Calculated properties

Compound; Space group; Method; Remark; Result
Nb3Hg2Tl3O14; R-3m, #166; r²SCAN; -; "conventional cell volume (hexagonal axes) 877.8 Å³; number of formula units Z 3"
Zn2AgZr3; P4/mmm, #123; LDA; doubtful: it relaxed to a cell whose proportions differ from the given one's by over 8%; "unit cell volume 105.8 Å³; number of formula units Z 1"
ulexite (NaCaB5O6(OH)6·5H2O); -; MS2; -; unit cell volume (80 atoms) 684.0 Å³
Zr2KO3; P63/mmc, #194; r²SCAN; -; "unit-cell volume 162.5 Å³; number of atoms in the cell 12"
TiWIrAl3; Amm2; SevenNet-0 (machine-learned potential); -; "unit-cell volume 183.1 Å³; number of atoms in the cell 12"
Be3Nb3C; Fd-3m, #227; r²SCAN; -; "volume of the conventional unit cell (112 atoms) 1425 Å³; volume per atom 12.72 Å³"
MgCd2Hg2Te5; Imm2; PET-OMAD-S (machine-learned potential); -; "unit-cell volume 684.3 Å³; number of formula units Z 2"
Al9Mn3Si; P63/mmc, #194; GGA-PBE; -; "unit cell volume 370.2 Å³; number of formula units Z 2; volume per atom 14.24 Å³"
AuMg3; P63/mmc, #194; SevenNet-l3i5 (machine-learned potential); -; "conventional cell volume 164.1 Å³; number of formula units Z 2"
CuPd2Fe; P4/mmm, #123; r²SCAN; -; cell volume V (4 atoms) 54.12 Å³
TiPdS2; P-6m2; MACE-MPA-0 (machine-learned potential); -; "cell volume V 73.45 Å³; number of atoms in the cell 4; volume per atom 18.36 Å³"
Ni4TaHfSi4; Cmmm, #65; r2SCAN+rVV10; -; "cell volume V 257.7 Å³; number of formula units Z 2"
Ni4SmSb; Cmmm, #65; r²SCAN; -; "volume of the conventional unit cell 182.8 Å³; number of atoms in the cell 12"
Sn4SO2Se3Te2; Pm; rev-vdW-DF2; -; "conventional cell volume (12 atoms) 312.9 Å³; volume per atom 26.07 Å³"
SnMg2GeSb4; I-4, #82; HSE; -; "cell volume 527.4 Å³; number of atoms in the cell 16"
Ca3CSe; Pm-3m; rSCAN; -; cell volume (Z = 1) 120.0 Å³